Calculated properties

We ran r2SCAN+rVV10 on amorphous HfBaAlON (27.1 at.% Hf, 7.6 at.% Ba, 5.2 at.% Al, 41.5 at.% O and 18.7 at.% N) (remark: a learned potential made the glass) and found that its mean Born effective charge of aluminum is 2.76 e, its mean Born effective charge of barium is 2.86 e, its mean Born effective charge of hafnium is 4.48 e, its mean Born effective charge of nitrogen is -2.97 e and its mean Born effective charge of oxygen is -2.44 e.
When amorphous Si-P-O (cation ratio Si:P = 94:6) is calculated with r2SCAN+rVV10 (remark: a learned potential made the glass), the mean Born effective charge of oxygen is -1.58 e, the mean Born effective charge of phosphorus is 3.28 e and the mean Born effective charge of silicon is 3.21 e.
We ran r2SCAN+rVV10 on amorphous S-Si (24 at.% Si, balance S) (remark: a learned potential made the glass) and found that its mean Born effective charge of sulfur is -0.73 e and its mean Born effective charge of silicon is 2.33 e.
We ran r2SCAN+rVV10 on amorphous SiAlON (26.4 at.% Si, 14.8 at.% Al, 26.5 at.% O and 32.3 at.% N) (remark: a learned potential made the glass) and found that its mean Born effective charge of aluminum is 2.82 e, its mean Born effective charge of nitrogen is -2.30 e, its mean Born effective charge of oxygen is -1.96 e and its mean Born effective charge of silicon is 3.20 e.
When amorphous HfLaON (26.2 at.% Hf, 12.9 at.% La, 39 at.% O and 21.9 at.% N) is calculated with r2SCAN+rVV10 (remark: a learned potential made the glass), the mean Born effective charge of hafnium is 4.65 e, the mean Born effective charge of lanthanum is 4.28 e, the mean Born effective charge of nitrogen is -3.29 e and the mean Born effective charge of oxygen is -2.69 e.
When amorphous Hf-Ti-Al-O (cation ratio Hf:Ti:Al = 76:13:11) is calculated with r2SCAN+rVV10 (remark: a learned potential made the glass), the mean Born effective charge of aluminum is 3.08 e, the mean Born effective charge of hafnium is 5.05 e, the mean Born effective charge of oxygen is -2.47 e and the mean Born effective charge of titanium is 4.81 e.
We ran r2SCAN+rVV10 on amorphous tin germanium indium oxide (Sn$_{0.58}$Ge$_{0.28}$In$_{0.14}$O$_{1.93}$) (remark: a learned potential made the glass) and found that its mean Born effective charge of germanium is 3.57 e, its mean Born effective charge of indium is 3.41 e, its mean Born effective charge of oxygen is -1.99 e and its mean Born effective charge of tin is 4.07 e.
We ran r2SCAN+rVV10 on amorphous (Al$_{0.5}$Sc$_{0.5}$)$_{2}$O$_{3}$ (remark: a learned potential made the glass) and found that its mean Born effective charge of aluminum is 2.85 e, its mean Born effective charge of oxygen is -2.14 e and its mean Born effective charge of scandium is 3.58 e.